DFT results

Q: What does DFT (r2SCAN) give for La3CoGa (#12)?
A: The plasma energy is 2.19 eV, the rms electron group velocity at EF is 2.63 ×10⁵ m/s, the ρ0 × λ is 29.7 ×10⁻¹⁶ Ω m², the lowest plasma frequency ωp is 1.92 eV, the highest plasma frequency ωp in any direction is 2.58 eV and the resistivity scaling figure of merit ρλ for the best axis is 22.1 ×10⁻¹⁶ Ω m².

Q: What does DFT (r2SCAN) give for YCoRh2B (#123)?
A: The plasma energy is 2.96 eV, the rms electron group velocity at EF is 3.83 ×10⁵ m/s, the ρ0 × λ is 24.1 ×10⁻¹⁶ Ω m², the lowest plasma frequency ωp is 2.70 eV, the highest plasma frequency ωp in any direction is 3.41 eV and the resistivity scaling figure of merit ρλ for the best axis is 15.9 ×10⁻¹⁶ Ω m².

Task: estimate the DFT (r2SCAN) result for HoPtGe2 (#71).
Answer: plasma energy 3.43 eV, rms electron group velocity at EF 5.67 ×10⁵ m/s, ρ0 × λ 25.8 ×10⁻¹⁶ Ω m², lowest plasma frequency ωp 2.41 eV, highest plasma frequency ωp in any direction 4.20 eV and resistivity scaling figure of merit ρλ for the best axis 18.4 ×10⁻¹⁶ Ω m²

Task: estimate the r²SCAN+rVV10 result for Ba2MgScSe5 (#36).
Answer: plasma energy 1.39 eV, rms electron group velocity at EF 1.73 ×10⁵ m/s, ρ0 × λ 47.0 ×10⁻¹⁶ Ω m², lowest plasma frequency ωp 1.09 eV, highest plasma frequency ωp in any direction 1.67 eV and resistivity scaling figure of merit ρλ for the best axis 33.3 ×10⁻¹⁶ Ω m²

Q: What does DFT (r2SCAN) give for V2Ni3Pt (#25)?
A: The plasma energy is 3.56 eV, the rms electron group velocity at EF is 2.78 ×10⁵ m/s, the ρ0 × λ is 11.7 ×10⁻¹⁶ Ω m², the lowest plasma frequency ωp is 1.70 eV, the highest plasma frequency ωp in any direction is 4.54 eV and the resistivity scaling figure of merit ρλ for the best axis is 6.89 ×10⁻¹⁶ Ω m².

Q: What does DFT (r2SCAN) give for Sr2Ni17 (R-3m)?
A: The plasma energy is 3.40 eV, the rms electron group velocity at EF is 2.45 ×10⁵ m/s, the ρ0 × λ is 13.8 ×10⁻¹⁶ Ω m², the lowest plasma frequency ωp is 3.28 eV, the highest plasma frequency ωp in any direction is 3.64 eV and the resistivity scaling figure of merit ρλ for the best axis is 11.4 ×10⁻¹⁶ Ω m².

Q: What does DFT (r2SCAN) give for SrCu2Zn9 (#141)?
A: The plasma energy is 4.12 eV, the rms electron group velocity at EF is 5.68 ×10⁵ m/s, the ρ0 × λ is 18.7 ×10⁻¹⁶ Ω m², the lowest plasma frequency ωp is 3.21 eV, the highest plasma frequency ωp in any direction is 4.50 eV and the resistivity scaling figure of merit ρλ for the best axis is 16.2 ×10⁻¹⁶ Ω m².

Task: estimate the DFT (r2SCAN) result for Y3Pd2Ga4 (#12).
Answer: plasma energy 2.88 eV, rms electron group velocity at EF 4.76 ×10⁵ m/s, ρ0 × λ 30.8 ×10⁻¹⁶ Ω m², lowest plasma frequency ωp 2.03 eV, highest plasma frequency ωp in any direction 3.73 eV and resistivity scaling figure of merit ρλ for the best axis 20.2 ×10⁻¹⁶ Ω m²

Task: estimate the DFT (r2SCAN) result for Pd2GeSi (Pmn21).
Answer: plasma energy 5.17 eV, rms electron group velocity at EF 8.01 ×10⁵ m/s, ρ0 × λ 15.2 ×10⁻¹⁶ Ω m², lowest plasma frequency ωp 4.86 eV, highest plasma frequency ωp in any direction 5.54 eV and resistivity scaling figure of merit ρλ for the best axis 12.6 ×10⁻¹⁶ Ω m²

Q: What does DFT (r2SCAN) give for MgIn4Sn (P-6m2)?
A: The plasma energy is 8.51 eV, the rms electron group velocity at EF is 12.3 ×10⁵ m/s, the ρ0 × λ is 8.86 ×10⁻¹⁶ Ω m², the lowest plasma frequency ωp is 8.47 eV, the highest plasma frequency ωp in any direction is 8.58 eV and the resistivity scaling figure of merit ρλ for the best axis is 8.76 ×10⁻¹⁶ Ω m².

Task: estimate the DFT (r2SCAN) result for AgZn (#65).
Answer: plasma energy 9.07 eV, rms electron group velocity at EF 14.3 ×10⁵ m/s, ρ0 × λ 8.73 ×10⁻¹⁶ Ω m², lowest plasma frequency ωp 8.92 eV, highest plasma frequency ωp in any direction 9.22 eV and resistivity scaling figure of merit ρλ for the best axis 8.56 ×10⁻¹⁶ Ω m²

Q: What does DFT (r2SCAN) give for Ca2Ni3Sn (R-3m)?
A: The plasma energy is 4.17 eV, the rms electron group velocity at EF is 4.53 ×10⁵ m/s, the ρ0 × λ is 13.8 ×10⁻¹⁶ Ω m², the lowest plasma frequency ωp is 3.41 eV, the highest plasma frequency ωp in any direction is 5.37 eV and the resistivity scaling figure of merit ρλ for the best axis is 9.00 ×10⁻¹⁶ Ω m².

Q: What does DFT (r2SCAN) give for CaInIrO6 (#163)?
A: The plasma energy is 1.39 eV, the rms electron group velocity at EF is 1.64 ×10⁵ m/s, the ρ0 × λ is 45.1 ×10⁻¹⁶ Ω m², the lowest plasma frequency ωp is 1.12 eV, the highest plasma frequency ωp in any direction is 1.50 eV and the resistivity scaling figure of merit ρλ for the best axis is 40.8 ×10⁻¹⁶ Ω m².

Task: estimate the DFT (r2SCAN) result for Nb3Ni3C (Fd-3m).
Answer: plasma energy 2.73 eV, rms electron group velocity at EF 2.02 ×10⁵ m/s, ρ0 × λ 14.3 ×10⁻¹⁶ Ω m² and spin polarisation of the current 25 %

Q: What does DFT (r2SCAN) give for Pd5PtAg4 (#123)?
A: The plasma energy is 5.90 eV, the rms electron group velocity at EF is 6.24 ×10⁵ m/s, the ρ0 × λ is 10.3 ×10⁻¹⁶ Ω m², the lowest plasma frequency ωp is 4.88 eV, the highest plasma frequency ωp in any direction is 6.35 eV and the resistivity scaling figure of merit ρλ for the best axis is 8.60 ×10⁻¹⁶ Ω m².

Q: What does DFT (r2SCAN) give for NaZn13-type BaCu13?
A: The plasma energy is 5.12 eV, the rms electron group velocity at EF is 6.34 ×10⁵ m/s and the ρ0 × λ is 12.6 ×10⁻¹⁶ Ω m².

Task: estimate the DFT (r2SCAN) result for Mg2Rh3Sn2 (#160).
Answer: plasma energy 4.81 eV, rms electron group velocity at EF 5.36 ×10⁵ m/s, ρ0 × λ 12.3 ×10⁻¹⁶ Ω m², lowest plasma frequency ωp 3.78 eV, highest plasma frequency ωp in any direction 5.24 eV and resistivity scaling figure of merit ρλ for the best axis 10.2 ×10⁻¹⁶ Ω m²

Q: What does DFT (r2SCAN) give for AgIn (#59)?
A: The plasma energy is 7.13 eV, the rms electron group velocity at EF is 11.9 ×10⁵ m/s, the ρ0 × λ is 12.1 ×10⁻¹⁶ Ω m², the lowest plasma frequency ωp is 6.32 eV, the highest plasma frequency ωp in any direction is 7.63 eV and the resistivity scaling figure of merit ρλ for the best axis is 10.7 ×10⁻¹⁶ Ω m².

Q: What does r²SCAN+rVV10 give for NiTeS (#156)?
A: The plasma energy is 4.32 eV, the rms electron group velocity at EF is 5.90 ×10⁵ m/s, the ρ0 × λ is 16.5 ×10⁻¹⁶ Ω m², the lowest plasma frequency ωp is 4.25 eV, the highest plasma frequency ωp in any direction is 4.36 eV and the resistivity scaling figure of merit ρλ for the best axis is 16.1 ×10⁻¹⁶ Ω m².

Task: estimate the DFT (r2SCAN) result for Ca3Mg2Au3 (#193).
Answer: plasma energy 3.88 eV, rms electron group velocity at EF 4.94 ×10⁵ m/s, ρ0 × λ 18.2 ×10⁻¹⁶ Ω m², lowest plasma frequency ωp 3.65 eV, highest plasma frequency ωp in any direction 4.00 eV and resistivity scaling figure of merit ρλ for the best axis 17.8 ×10⁻¹⁶ Ω m²

Q: What does DFT (r2SCAN) give for Mg3Ni2Ge3 (#63)?
A: The plasma energy is 4.55 eV, the rms electron group velocity at EF is 6.21 ×10⁵ m/s, the ρ0 × λ is 15.6 ×10⁻¹⁶ Ω m², the lowest plasma frequency ωp is 3.81 eV, the highest plasma frequency ωp in any direction is 5.66 eV and the resistivity scaling figure of merit ρλ for the best axis is 10.8 ×10⁻¹⁶ Ω m².

Task: estimate the DFT (r2SCAN) result for La2Cu2Ag3 (#12).
Answer: plasma energy 3.68 eV, rms electron group velocity at EF 4.37 ×10⁵ m/s, ρ0 × λ 17.0 ×10⁻¹⁶ Ω m², lowest plasma frequency ωp 3.03 eV, highest plasma frequency ωp in any direction 4.03 eV and resistivity scaling figure of merit ρλ for the best axis 14.3 ×10⁻¹⁶ Ω m²

Task: estimate the DFT (r2SCAN) result for W6Mn6C (#227).
Answer: plasma energy 1.71 eV, rms electron group velocity at EF 1.54 ×10⁵ m/s and ρ0 × λ 28.4 ×10⁻¹⁶ Ω m²

Q: What does r²SCAN+U give for Sr2FeAlO6 (Fm-3m)?
A: The plasma energy is 0.70 eV, the rms electron group velocity at EF is 1.78 ×10⁵ m/s and the ρ0 × λ is 212 ×10⁻¹⁶ Ω m².

Task: estimate the r²SCAN+rVV10 result for Ni(O2)2(SO4)2 (P-1).
Answer: plasma energy 0.26 eV, rms electron group velocity at EF 0.29 ×10⁵ m/s, ρ0 × λ 238 ×10⁻¹⁶ Ω m², lowest plasma frequency ωp 0.03 eV, highest plasma frequency ωp in any direction 0.42 eV and resistivity scaling figure of merit ρλ for the best axis 96.3 ×10⁻¹⁶ Ω m²

Task: estimate the DFT (r2SCAN) result for Ti3TaSn2 (#65).
Answer: plasma energy 2.87 eV, rms electron group velocity at EF 3.11 ×10⁵ m/s, ρ0 × λ 19.4 ×10⁻¹⁶ Ω m², lowest plasma frequency ωp 2.64 eV, highest plasma frequency ωp in any direction 3.12 eV and resistivity scaling figure of merit ρλ for the best axis 17.1 ×10⁻¹⁶ Ω m²

Task: estimate the DFT (r2SCAN) result for BaYPd2Al4 (#38).
Answer: plasma energy 3.58 eV, rms electron group velocity at EF 4.33 ×10⁵ m/s, ρ0 × λ 18.3 ×10⁻¹⁶ Ω m², lowest plasma frequency ωp 2.99 eV, highest plasma frequency ωp in any direction 4.20 eV and resistivity scaling figure of merit ρλ for the best axis 13.6 ×10⁻¹⁶ Ω m²

Task: estimate the DFT (r2SCAN) result for Li2Tl (#63).
Answer: plasma energy 5.66 eV, rms electron group velocity at EF 9.20 ×10⁵ m/s, ρ0 × λ 14.7 ×10⁻¹⁶ Ω m², lowest plasma frequency ωp 4.62 eV, highest plasma frequency ωp in any direction 6.57 eV and resistivity scaling figure of merit ρλ for the best axis 11.4 ×10⁻¹⁶ Ω m²

Task: estimate the DFT (r2SCAN) result for Mn2Pd3Pt3 (#47).
Answer: plasma energy 4.05 eV, rms electron group velocity at EF 3.23 ×10⁵ m/s, ρ0 × λ 11.7 ×10⁻¹⁶ Ω m², lowest plasma frequency ωp 2.81 eV, highest plasma frequency ωp in any direction 4.56 eV and resistivity scaling figure of merit ρλ for the best axis 9.47 ×10⁻¹⁶ Ω m²

Task: estimate the DFT (r2SCAN) result for Ca2Lu2Sn2O (#139).
Answer: plasma energy 1.23 eV, rms electron group velocity at EF 4.70 ×10⁵ m/s, ρ0 × λ 169 ×10⁻¹⁶ Ω m², lowest plasma frequency ωp 0.88 eV, highest plasma frequency ωp in any direction 1.37 eV and resistivity scaling figure of merit ρλ for the best axis 140 ×10⁻¹⁶ Ω m²

Task: estimate the DFT (r2SCAN) result for Hf2ZrAs (#63).
Answer: plasma energy 3.25 eV, rms electron group velocity at EF 3.79 ×10⁵ m/s, ρ0 × λ 19.1 ×10⁻¹⁶ Ω m², lowest plasma frequency ωp 2.07 eV, highest plasma frequency ωp in any direction 4.59 eV and resistivity scaling figure of merit ρλ for the best axis 9.84 ×10⁻¹⁶ Ω m²

Q: What does DFT (r2SCAN) give for KCuCrSe2S (#11)?
A: The plasma energy is 1.85 eV, the rms electron group velocity at EF is 3.27 ×10⁵ m/s, the ρ0 × λ is 49.0 ×10⁻¹⁶ Ω m², the lowest plasma frequency ωp is 0.22 eV, the highest plasma frequency ωp in any direction is 2.88 eV and the resistivity scaling figure of merit ρλ for the best axis is 20.3 ×10⁻¹⁶ Ω m².